KF3 (No. 140) was studied in HSE06 hybrid DFT, where its unit-cell volume equals 264.2 Å³ and its number of formula units Z equals 4.

Ca2PtH4 (No. 139) was studied in r2SCAN meta-GGA, where its unit-cell volume (Z = 2) equals 170.2 Å³.

Within r2SCAN meta-GGA, NaSiBO4 (No. 173) is found to have a unit-cell volume of 433.4 Å³ and a number of atoms in the cell of 42.

Within r2SCAN meta-GGA, Ti9Ta11Ge8C16 (No. 166) is found to have a unit-cell volume (hexagonal axes, 132 atoms) of 1668 Å³.

L12 ScAl3 (Pm-3m) was studied in PET-OMat-S (machine-learned potential), where its unit-cell volume equals 69.18 Å³ and its number of formula units Z equals 1.

L12 VIr3 was studied in rVV10, where its unit-cell volume equals 57.79 Å³ and its number of formula units Z equals 1.

Within DFT (PBEsol), Ba4Si3GeO12 (P1) is found to have a unit-cell volume of 320.5 Å³ and a number of formula units Z of 1.

Within r2SCAN+D4, Cd(OH)Cl (No. 186) is found to have a unit-cell volume (Z = 2) of 118.7 Å³ and a volume per atom of 14.84 Å³.